Cmcm TiSi2(010) on Fm-3m TbN(100), fit 2 by r²SCAN+rVV10 → shortest film–substrate distance 1.84 Å, interface dipole 1.39 eV
Ag2O(100) (Pn-3m) covered by ZnO(10-10) (P63mc) by r²SCAN+rVV10 → shortest film–substrate distance 1.95 Å, interface dipole 0.759 eV
Fd-3m TiW(100) [bcc (100)] on I4/mmm OsAl2(001) by r²SCAN+rVV10 → shortest film–substrate distance 2.76 Å, interface dipole 0.33 eV
TiO2(100) (P42/mnm) covered by NbSe2(0001) (P63/mmc) by r²SCAN+rVV10 → shortest film–substrate distance 3.09 Å, interface dipole -0.0712 eV
YPO4(100) (I41/amd) covered by Sc2C(0001) (P-3m1) by r²SCAN+rVV10 → shortest film–substrate distance 2.13 Å, interface dipole 0.26 eV
FeP2(101) (Pnnm) covered by MgAl2O4(100) (Fd-3m) by r²SCAN+rVV10 → shortest film–substrate distance 1.97 Å
Rb2Se3(010) (Cmc21) covered by W2B(001) (I4/mcm) by r²SCAN+rVV10 → shortest film–substrate distance 2.51 Å, interface dipole 2.42 eV
P4/mmm Sr2Nb5O9(001) on P63/m Si3N4(10-10) by r²SCAN+rVV10 → shortest film–substrate distance 1.63 Å, interface dipole -2.99 eV
Bi2Se3(0001) (R-3m) covered by Zr2InN(0001) (P63/mmc) by r²SCAN+rVV10 → shortest film–substrate distance 2.62 Å, interface dipole -0.53 eV
Fm-3m NdTe(100) on Fm-3m SrSe(100) by r²SCAN+rVV10 → shortest film–substrate distance 3.16 Å, interface dipole 1.12 eV
Ba2ZrO4(001) (I4/mmm) covered by Pt(100) (Fm-3m) by r²SCAN+rVV10 → shortest film–substrate distance 2.09 Å, interface dipole 4.01 eV
GeSb2Te4(0001) (R-3m) covered by MoO2(10-1) (P21/c) by r²SCAN+rVV10 → shortest film–substrate distance 3.14 Å, interface dipole 0.04 eV